Simulation summary

Q: What does DFT-HSE06 give for orthorhombic W₆HgO₁₈ (Pmc2₁, orthorhombic)?
A: The unit cell volume is 726.0 Å³ and the number of formula units Z is 2.